First-principles data

cubic MnCoPtAl (F-43m) by DFT-LDA → orbital moment m_orb of the most strongly magnetic element 0.049 Bohr magnetons
hexagonal Mn3Sn (P63/mmc), at 4 gigapascals by r²SCAN (remark: doubtful) → orbital moment m_orb of the most strongly magnetic element 0.007 Bohr magnetons